Compound	Symmetry	Functional	Result
rhombohedral Ni17Tm2B3	R-3m, #166	DFT (PBE)	cell volume (hexagonal axes, 66 atoms) 775.5 Å³; volume per atom 11.75 Å³
Li2NiCu9	P-3m1	HSE06 hybrid DFT	unit cell volume 142.9 Å³; number of formula units Z 1
monoclinic SnBi5S5	C2/m, #12	r2SCAN meta-GGA	volume of the unit cell (22 atoms) 619.6 Å³; volume per atom 28.16 Å³
NbPd2Pt	P4/mmm	DFT (PBEsol)	unit-cell volume (Z = 1) 60.62 Å³; volume per atom 15.16 Å³
orthorhombic Ti2MgCaO6	Imm2, #44	DFT (PBEsol)	volume of the conventional unit cell 211.9 Å³; number of atoms in the cell 20; volume per atom 10.59 Å³
HfTi3Si4	Pmmm	DFT (PBEsol)	volume of the unit cell 118.8 Å³; number of atoms in the cell 8
Cu2B2SeS3	C2	r2SCAN+rVV10	unit-cell volume 233.3 Å³; number of formula units Z 2; volume per atom 14.58 Å³
monoclinic AuSe	C2/m, #12	PET-MAD (a learned potential that was trained on r2SCAN), at its own relaxed structure and not DFT's	unit cell volume 193.8 Å³; number of formula units Z 4; volume per atom 24.23 Å³
rhombohedral HfBi2PbO6	R3, #146	MACE-MPA-0+D3(BJ) (machine-learned potential)	unit cell volume (hexagonal axes, Z = 3) 471.2 Å³; volume per atom 15.71 Å³
tetragonal CrW4Nb5	P4/mmm, #123	SevenNet-l3i5 (machine-learned potential)	unit-cell volume 167.6 Å³; number of formula units Z 1; volume per atom 16.76 Å³
Heusler LuCu2In	Fm-3m	r2SCAN+rVV10	unit-cell volume (16 atoms) 270.7 Å³; volume per atom 16.92 Å³
Mg2S3O	P21	MACE-MPA-0 (machine-learned potential)	volume of the conventional unit cell (12 atoms) 204.6 Å³; volume per atom 17.05 Å³
triclinic Al4Fe2Zn3Te12	P1, #1	r2SCAN+rVV10	volume of the conventional unit cell (21 atoms) 629.8 Å³; volume per atom 29.99 Å³
SnBi2	R-3m	r2SCAN+rVV10	volume of the conventional unit cell (hexagonal axes) 647.6 Å³; number of atoms in the cell 18
tetragonal Cu4S3O	I-42m, #121	MS1	unit-cell volume (Z = 2) 255.6 Å³
Ba2(CN2)F2	Cmce	r2SCAN meta-GGA	unit-cell volume (28 atoms) 499.2 Å³
monoclinic Co3Fe2Mn2	Cm, #8	MEAM (force field)	volume of the unit cell 162.0 Å³; number of atoms in the cell 14
tetragonal NiCo2Zr	P4/mmm, #123	r2SCAN meta-GGA	volume of the conventional unit cell 52.04 Å³; number of formula units Z 1
orthorhombic SnGeSe2	Pmc21, #26	rev-vdW-DF2	unit cell volume 202.5 Å³; number of formula units Z 2
tetragonal AuCuTl2I6	I4/mmm, #139	DFT (PBEsol)	unit cell volume 699.4 Å³; number of formula units Z 2; volume per atom 34.97 Å³
hexagonal MoSi2	-	DFT (PBE)	volume of the unit cell 121.9 Å³; number of atoms in the cell 9
trigonal TiZrN2	P-3m1, #164	PET-OMat-S (machine-learned potential)	cell volume 87.22 Å³; number of formula units Z 2
orthorhombic RuSrO4	Pbcm, #57	r2SCAN meta-GGA	volume of the conventional unit cell (24 atoms) 295.9 Å³; volume per atom 12.33 Å³
monoclinic CdMgS2	Cm, #8	r2SCAN meta-GGA	volume of the unit cell (32 atoms) 767.5 Å³
orthorhombic In2PbS4	Pnma, #62	r2SCAN+rVV10	volume of the conventional unit cell (Z = 4) 621.6 Å³
cubic IrPS	P213, #198	HSE06 hybrid DFT	volume of the conventional unit cell 179.2 Å³; number of formula units Z 4
tetragonal ZrSi4C5	I-4, #82	PET-OMAD-S (machine-learned potential)	cell volume (20 atoms) 228.0 Å³; volume per atom 11.40 Å³
rhombohedral Pd4AuSb	R-3m, #166	HSE06 hybrid DFT	conventional cell volume (hexagonal axes, Z = 3) 344.3 Å³
alpha-Mo3Bi2O12	-	MS2	unit cell volume 952.0 Å³; number of atoms in the cell 68
cubic InAl3P4	P-43m, #215	SevenNet-l3i5 (machine-learned potential)	volume of the unit cell (8 atoms) 177.2 Å³
trigonal Hf5S3Se6Te	P3m1, #156	r2SCAN+rVV10	unit-cell volume 372.4 Å³; number of atoms in the cell 15; volume per atom 24.83 Å³
Mo	Im-3m	DFT-LDA	cell volume V 29.97 Å³; number of atoms in the cell 2